Within r2SCAN+rVV10, Al4InSb5 in Imm2 (absolute temperature 300 K) is found to have a third-order force as a percentage of the second-order force for classical thermal displacements of 17, a percentage share of four-phonon interactions in the scattering of heat-conducting phonons of 14 and a 100 × κ_C/(κ_P + κ_C) of 1.

Within r2SCAN, C3W2Y2 in C2/m is found to have an interband imaginary permittivity ε″ at 0.5 eV of 44, an interband imaginary permittivity ε″ at 0.75 eV of 37, an interband imaginary permittivity ε″ at 1 eV of 33, an interband imaginary permittivity ε″ at 1.25 eV of 30, an interband imaginary permittivity ε″ at 1.5 eV of 23 and an interband imaginary permittivity ε″ at 2 eV of 13.

AsO6RbU in C2/c was studied in r2SCAN + SOC, where its hole-band spin splitting equals 0.00 meV, its coefficient α of the SOC-induced valence-band spin splitting equals 0.00 eV Å, its spin-orbit-induced spin splitting in the conduction band equals 0.00 meV and its spin-splitting strength α in the conduction band equals 0.00 eV Å.

Within r2SCAN, tellurium in silver at 750 K is found to have a ΔG_seg at grain boundaries of -0.317 eV, a segregation energy at the most favourable site of -0.598 eV and a solute misfit volume of 11.7 Å^3.

MoNiP in P-62m was studied in r2SCAN, where its plasma energy ħω_p equals 2.7 eV, its Fermi velocity v_F (rms) equals 0.19 ×10⁶ m/s, its logarithmic moment ω_ln of the Eliashberg function equals 23 meV, its root-mean-square phonon energy ħω_2 weighted by electron–phonon coupling equals 28 meV, its Eliashberg function moment 2∫ω α²F(ω) dω equals 610 meV² and its phonon energy ħω where cumulative λ(ω) reaches λ/2 equals 22 meV.

Electrons in BaSnGeO5 in C2/c was studied in r2SCAN + SOC, where its Seebeck coefficient at 300 K and a carrier concentration of 1e+18 cm⁻³ equals -359 μV K⁻¹, its Seebeck coefficient at 300 K and a carrier concentration of 1e+19 cm⁻³ equals -174 μV K⁻¹ and its Seebeck coefficient at 300 K and a carrier concentration of 1e+20 cm⁻³ equals -50 μV K⁻¹.

Within r2SCAN, NbTe in P6_3/mmc (ε_biax = +2% in the (11-20) plane) is found to have an electronic DOS in a window of about ±0.2 eV centered on the Fermi energy of 0.516 states/eV per atom, a mean Fermi speed of 3.586 10⁵ m/s, an energy relative to the unstrained structure of 10.44 meV per atom and an avg. in-plane stress (+ = tension) of 3.339 GPa.

a CaIn4Ni(112) slab in Cmcm (top layer In, then Ni) was studied in r2SCAN, where its perpendicular relaxation of the outermost indium atoms away from the slab's central plane equals -0.01 Å.

B2Co3Sc in P6/mmm was studied in r2SCAN + SOC, where its orbital moment μ_L of Co with magnetisation parallel to [120] equals 0.021 Bohr magnetons.

N-type carriers in Bi2CaO6Sn in R3 was studied in r2SCAN + SOC, where its maximum PF/τ at 300 K equals 11 ×10¹⁰ W/(m K² s), its maximum PF/τ at 600 K equals 19 ×10¹⁰ W/(m K² s) and its maximum PF/τ at 900 K equals 23 ×10¹⁰ W/(m K² s).

Within r2SCAN, Sc3NiC4 in Immm is found to have a plasma frequency along the a axis of 3.3 eV, a b-axis plasma energy of 2.7 eV and an ω_p (E ∥ c) of 1.6 eV.

Within r2SCAN, BiLa in P4/mmm is found to have a computed band gap E_g of 0.00 eV. Experimentally, BiLa (NaCl type, Fm-3m) has a band gap of 0 eV (a metal, no gap).

Al2Cu2PtRhTi2 in P-4m2 was studied in LDA (remark: doubtful: the average over energy may be far from the value at the Fermi level itself, and can even change the other way), where its electronic DOS in a window of about ±0.2 eV centered on the Fermi energy equals 0.663 states/eV per atom.

Co2Ni5 in C2/c was studied in r2SCAN, where its ħω_p equals 5.85 eV, its root mean square (RMS) electron velocity on the Fermi surface equals 3.55 ×10⁵ m/s, its product of electrical resistivity ρ and carrier mean free path λ equals 8.65 ×10⁻¹⁶ Ω m², its lowest Drude plasma frequency equals 5.58 eV, its maximum plasma frequency equals 6.05 eV and its ρ_0λ along the best axis equals 7.97 ×10⁻¹⁶ Ω m².

the tetragonal Mn2Au (110)/hexagonal Ru (0001) interface was studied in r2SCAN+rVV10, where its ideal work of separation equals 4.38 J m⁻², its shortest distance across the interface equals 2.68 Å and its interfacial contact potential equals -0.388 eV.

Mg2Ir5AlB2 in P4/mbm was studied in r2SCAN, where its CIELAB lightness equals 71, its a* value equals 2, its b* value equals 0.00 and its C* value in CIELAB color space equals 2.

Within r2SCAN, AsCrLaO in P4/nmm is found to have an interband imaginary permittivity ε″ at 3 eV of 8.1 and an interband imaginary permittivity ε″ at 5 eV of 6.1.

As3Co4S5 in R3 was studied in r2SCAN, where its maximum ρλ over the transport axes equals 67.0 ×10⁻¹⁶ Ω m² and its transport spin polarization equals 100 %.

Within r2SCAN+rVV10 with HSE06 band edges, the Te self-interstitial (Te_i) in BiSb7Te12 in C2/m (at the allowed chemical potentials that minimize its formation energy) (remark: further charges may be stable) is found to have a defect formation energy E^f for a mid-gap Fermi level of 1.90 eV.

Sc2MgAg2Au2In in P-4m2 was studied in r2SCAN, where its ħω_p equals 4.84 eV, its root mean square (RMS) electron velocity on the Fermi surface equals 6.10 ×10⁵ m/s, its product of electrical resistivity ρ and carrier mean free path λ equals 13.5 ×10⁻¹⁶ Ω m², its lowest Drude plasma frequency equals 4.73 eV, its maximum plasma frequency equals 5.05 eV and its ρ_0λ along the best axis equals 12.9 ×10⁻¹⁶ Ω m².

Within r2SCAN, a CuSSc3(130) slab in Cmcm (top layer ScCu, then 2 Sc) is found to have a perpendicular relaxation of the outermost scandium atoms away from the slab's central plane of -0.27 Å and a perpendicular relaxation of the outermost copper atoms away from the slab's central plane of -0.25 Å.

As2LaRu2 in I4/mmm was studied in r2SCAN, where its E_form equals -0.86 eV per atom.

Br3IMgRb2 in Immm (at p = 1.5 GPa) was studied in SevenNet-0 (machine-learned potential), where its V/N equals 35.9 Å3/atom.

TaPdPtNi in P4/nmm (1 + 1 superlattice) was studied in BEEF-vdW, where its E_form equals -0.49 eV per atom.